| Compound | Symmetry | Functional | GH [GPa] | Polycrystalline Young's modulus (Hill) [GPa] | C11 [GPa] | C12 [GPa] | C13 [GPa] | C33 [GPa] |
|---|---|---|---|---|---|---|---|---|
| VNb3C2N2 | P3m1 | SevenNet-l3i5 (machine-learned potential) | 130.2 | 340.9 | 440.4 | 192.2 | 183.2 | 749.5 |